Q: What does DFT (r2SCAN) give for the strontium chromium iron phosphide SrCrFeP₂ (space group I-4m2)?
A: The formation energy from the elements is -0.79 eV per atom.

Task: estimate the PET-MAD-S 1.6+D3(BJ) (machine-learned potential) result for the rubidium barium mercury antimonide RbBaHgSb (space group F-43m).
Answer: formation energy from the elements -0.78 eV per atom

Task: estimate the DFT (r2SCAN) result for Sr3Ca3Au4 (space group Amm2).
Answer: formation energy from the elements -0.70 eV per atom

Task: estimate the DFT-PBEsol result for Ga₄As₃Sb (space group P-4m2).
Answer: formation energy from the elements -0.24 eV per atom

Q: What does DFT-PBEsol give for TaMo₂Pt intermetallic (space group Ama2)?
A: The formation energy from the elements is -0.25 eV per atom.

Task: estimate the rVV10 result for the sodium aluminum fluoride Na₅Al₃F₁₄ (space group P4/mnc).
Answer: formation energy from the elements -3.38 eV per atom
When it is measured, the formation enthalpy is -7581.4 kJ/mol, or -3.5716 eV/atom (chiolite, single crystal, 298.15 K, solid-electrolyte emf).

Task: estimate the r2SCAN+rVV10 result for AgTeSe₂ (space group Pmn2₁).
Answer: formation energy from the elements -0.01 eV per atom

Task: estimate the r2SCAN+rVV10 result for Mg₂Cu₃Zn intermetallic (space group P-3m1).
Answer: formation energy from the elements -0.06 eV per atom

Q: What does hybrid DFT (HSE06) give for Ti3Nb2W2N7 (space group P3m1)?
A: The formation energy from the elements is -1.16 eV per atom.

Q: What does MACE-MPA-0 (machine-learned potential) give for the lanthanum zinc silicide La₂ZnSi (space group Fm-3m)?
A: The formation energy from the elements is -0.46 eV per atom.

Task: estimate the r2SCAN+rVV10 result for the rubidium lithium gallium iodide RbLiGaI₃ (space group P2₁/m).
Answer: formation energy from the elements -1.09 eV per atom

Task: estimate the r2SCAN+rVV10 result for SnGe₂S₅ (space group I4₁md).
Answer: formation energy from the elements -0.41 eV per atom

Q: What does DFT (r2SCAN) give for the rubidium cobalt neptunium sulfide RbCoNp₂S₄ (space group Cmcm)?
A: The formation energy from the elements is -1.70 eV per atom.

Q: What does DFT (r2SCAN) give for BaAg₂BSe₄ (space group I-42m)?
A: The formation energy from the elements is -0.74 eV per atom.

Q: What does r2SCAN+rVV10 give for silicon ditelluride (space group P2₁/c)?
A: The formation energy from the elements is -0.08 eV per atom.

Q: What does PET-OMAD-S (machine-learned potential) give for Cd₃SbBr₂Cl (space group Pm)?
A: The formation energy from the elements is -0.61 eV per atom.

Task: estimate the r2SCAN+rVV10 result for the rhodium tin telluride RhSnTe₄ (space group C2/m).
Answer: formation energy from the elements -0.30 eV per atom

Task: estimate the r2SCAN+rVV10 result for the cesium bismuth selenide Cs₂Bi₈Se₁₃ (space group P2₁/m).
Answer: formation energy from the elements -0.63 eV per atom

Task: estimate the DFT (r2SCAN) result for a random solid solution of In₃.₈₃₃Sc₂.₁₆₇WO₁₂ (space group R-3).
Answer: formation energy from the elements -2.51 eV per atom

Q: What does DFT (r2SCAN) give for YCm₅N₆ (space group C2/m)?
A: The formation energy from the elements is -1.63 eV per atom.

Task: estimate the optPBE-vdW result for PoTeSe₄ (space group C2).
Answer: formation energy from the elements -0.03 eV per atom

Task: estimate the RPA@r2SCAN result for NaIF6 (space group R-3) (remark: doubtful: it includes the strain energy of another functional's geometry).
Answer: formation energy from the elements -1.84 eV per atom

Q: What does DFT (r2SCAN) give for Fe₂Te₃Se (space group Pm)?
A: The formation energy from the elements is -0.10 eV per atom.

Q: What does DFT (r2SCAN) give for the tin oxide Sn₄O₇ (space group P2/m)?
A: The formation energy from the elements is -1.76 eV per atom.

Task: estimate the r2SCAN+rVV10 result for TiMoTe₂S₂ (space group R-3m).
Answer: formation energy from the elements -0.90 eV per atom

Task: estimate the DFT (r2SCAN) result for the scandium platinum arsenide Sc₂PtAs (space group P2₁/m).
Answer: formation energy from the elements -1.33 eV per atom

Q: What does DFT-PBEsol give for the magnesium nickel oxide MgNiO₂ (space group Pmmm)?
A: The formation energy from the elements is -1.74 eV per atom.

Task: estimate the DFT (r2SCAN) result for hexagonal molybdenum phosphide.
Answer: formation energy from the elements -0.71 eV per atom

Q: What does DFT (r2SCAN) give for PtRhF6 (space group C2)?
A: The formation energy from the elements is -1.54 eV per atom.

Task: estimate the r2SCAN+D4 result for Ga₄PAs₂Sb (space group R3m).
Answer: formation energy from the elements -0.36 eV per atom

Q: What does r2SCAN+rVV10 give for the rubidium yttrium tin chloride RbYSnCl₆ (space group P312)?
A: The formation energy from the elements is -2.11 eV per atom.

Task: estimate the DFT (r2SCAN) result for La3Pd3Al (space group Cmcm).
Answer: formation energy from the elements -0.81 eV per atom